Crystal	Space group	Case	Functional	E_ads of CO (RPBE) [eV]
LaOPdSb(102) surface	P4/nmm	slab: large	RPBE	-0.61